DFT results

Compound  Space group  Functional  Remark  Magnetic moment per formula unit [μB]
Pd2AuHg  Fm-3m  r2SCAN  -  0.00
NaLi4Ag3F12  Im-3  r2SCAN  -  2.0
Rb2MgSiO4  I-4  LDA  -  0.00
V6PdGa  Pm-3  r2SCAN  -  0.00
SrLaAl2O5F  Cmcm  r2SCAN  -  0.00
Na2MnCoAs2  P-4m2  PBE  doubtful; another spin order may be lower  1.86
SrEuCuO4  I4mm  LDA  another spin order may be lower  6.12
HfNbSnB  P63mc  PBE  -  0.00
CuCr2Se4  Fd-3m  PBEsol  -  5.17
Y5Ni2Al  I4/mcm  r2SCAN  -  0.41
Fe6GaTl  P4/mmm  LAK  another spin order may be lower  15.74
Hf2TiVTe8  C2/m  HSE06+D3(BJ)  another spin order may be lower  1.73
ReCoCuPb  F-43m  WC  another spin order may be lower  2.53
CoRhPt2Cu2  Pmm2  PBEsol  another spin order may be lower  3.08
BiCrI6  C2  DD-RSH-CAM  -  3.00
HfV3Ru4  P4/mmm  r2SCAN  another spin order may be lower  2.56
CuCrTiO4  C2221  r2SCAN+U  -  3.00
Ca2LaN2  R-3m  PBEsol  -  0.00
K2FeTe2O6  C2/m  PBE+U  -  0.00
HfO(NO3)2  I-4  r2SCAN+rVV10  -  0.00
Sr2Bi2CuO6  I4/mmm  r2SCAN  -  0.00
RbInI2  Pnma  HSE06+D3  -  0.00
Sr2FeTaO6  P4/mmm  HSE06  other calculations of this phase find no net moment  5.0
Ti2CoS3  P6322  HSE06  not the ground state  4.00